MgCd6SeTe6 in R3m
functional: PET-OMat-S+D3(BJ) (machine-learned potential)
lowest q = 0 optical phonon frequency ν_opt (minus sign if imaginary): 15.16 1/cm
isotropic average of the lattice thermal conductivity tensor at 300 K: 2.867 W/m·K
300 K lattice thermal conductivity (LTC) transverse to the c axis: 2.992 W/m·K
κL,c(300 K): 2.617 W/m·K
average lattice thermal conductivity of the isotopically pure crystal at 300 K: 2.912 W/m·K

Cd2O4Sn in Pbam, (100) in-plane biaxial strain of -2.4%
functional: MACE-MPA-0 (machine-learned potential)
lowest q = 0 optical phonon frequency ν_opt (minus sign if imaginary): 72.34 1/cm

Ta5W in P-3m1, P = 8 GPa
functional: PBEsol
lowest q = 0 optical phonon frequency ν_opt (minus sign if imaginary): 109.2 1/cm

SrZrAu2 in P4/mmm, on the lattice of SrZrPd2
functional: PBEsol
lowest q = 0 optical phonon frequency ν_opt (minus sign if imaginary): 73.67 1/cm

CGe2Si2Zr in Imm2, +3% biaxial strain in (100), no Poisson relaxation
functional: PET-OMat-S (machine-learned potential)
lowest q = 0 optical phonon frequency ν_opt (minus sign if imaginary): 61.29 1/cm

rutile O2Sn in P4_2/mnm, under uniaxial strain of +1.6% in the [110] direction, other dimensions fixed
functional: HSE06
lowest q = 0 optical phonon frequency ν_opt (minus sign if imaginary): 138.9 1/cm

Al4CoGe2La in R-3m
functional: PBEsol
lowest q = 0 optical phonon frequency ν_opt (minus sign if imaginary): 87.76 1/cm

AsBaGaRh2 in I4mm, (100) in-plane biaxial strain of +0.5%
functional: PBEsol
lowest q = 0 optical phonon frequency ν_opt (minus sign if imaginary): 93.17 1/cm

SrScPt2Ga4 in Amm2
functional: PBEsol
lowest q = 0 optical phonon frequency ν_opt (minus sign if imaginary): 61.83 1/cm
EPC constant λ: 0.580
electron mean free path at 300 K: 4.078 nm

hcp Ag in P6_3/mmc, under +0.75% shear between [11-20] and [0001]
functional: SCC-DFTB (tight binding)
lowest q = 0 optical phonon frequency ν_opt (minus sign if imaginary): 39.53 1/cm

MgOSc3 in Pm-3m, under +1.5% shear between [110] and [001]
functional: r²SCAN
lowest q = 0 optical phonon frequency ν_opt (minus sign if imaginary): 206.8 1/cm

Ti6CuTe2 in P-62m
functional: PBEsol
lowest q = 0 optical phonon frequency ν_opt (minus sign if imaginary): 99.75 1/cm